TaCoB2 (space group Pnma) was studied in r2SCAN, where its unscreened plasma energy of free electrons equals 2.07 eV, its least unscreened plasma energy over polarisations equals 1.90 eV, its lowest plasmon equals 23.85 eV, its sunlight absorbed by an opaque piece equals 43 %, its daylight through a 10 nm film equals 27 % and its width of hyperbolic range equals 0.00 eV.
Within r2SCAN, Ba2NiIr3Sn4 (space group P-4m2) is found to have a unscreened plasma energy of free electrons of 3.48 eV, a least unscreened plasma energy over polarisations of 1.73 eV, a lowest plasmon of 11.79 eV, a plasmonic quality −ε1/ε2 at 633 nm of 0.26, a sunlight absorbed by an opaque piece of 41 % and a daylight through a 10 nm film of 33 %.
Within r2SCAN, La2CoGaSn (space group P4/mmm) is found to have a unscreened plasma energy of free electrons of 3.13 eV, a least unscreened plasma energy over polarisations of 2.80 eV, a lowest plasmon of 12.76 eV, a sunlight absorbed by an opaque piece of 43 %, a daylight through a 10 nm film of 26 % and a width of hyperbolic range of 0.00 eV.
DyPd2Ga (space group Pnma) was studied in r2SCAN, where its unscreened plasma energy of free electrons equals 3.57 eV, its least unscreened plasma energy over polarisations equals 2.96 eV, its lowest plasmon equals 12.72 eV, its plasmonic quality −ε1/ε2 at 633 nm equals 0.13, its sunlight absorbed by an opaque piece equals 43 % and its daylight through a 10 nm film equals 28 %.
Ti2Fe2Zn (space group Immm) was studied in r2SCAN, where its unscreened plasma energy of free electrons equals 3.81 eV, its least unscreened plasma energy over polarisations equals 3.20 eV, its lowest plasmon equals 14.84 eV, its sunlight absorbed by an opaque piece equals 42 %, its daylight through a 10 nm film equals 20 % and its width of hyperbolic range equals 0.00 eV.
Within r2SCAN, Ba2Pt5P (space group I4mm) is found to have a unscreened plasma energy of free electrons of 3.67 eV, a least unscreened plasma energy over polarisations of 1.11 eV, a lowest plasmon of 11.88 eV, a sunlight absorbed by an opaque piece of 51 %, a daylight through a 10 nm film of 25 % and a width of hyperbolic range of 0.41 eV.
Pt3Cu2Ag (space group P-3m1) was studied in r2SCAN, where its unscreened plasma energy of free electrons equals 6.99 eV, its least unscreened plasma energy over polarisations equals 5.00 eV, its lowest plasmon equals 23.48 eV, its plasmonic quality −ε1/ε2 at 633 nm equals 0.62, its sunlight absorbed by an opaque piece equals 29 % and its daylight through a 10 nm film equals 26 %.
SrPd4Pt (space group Cmmm) was studied in r2SCAN, where its unscreened plasma energy of free electrons equals 4.80 eV, its least unscreened plasma energy over polarisations equals 4.02 eV, its lowest plasmon equals 7.57 eV, its plasmonic quality −ε1/ε2 at 633 nm equals 0.47, its sunlight absorbed by an opaque piece equals 35 % and its daylight through a 10 nm film equals 25 %.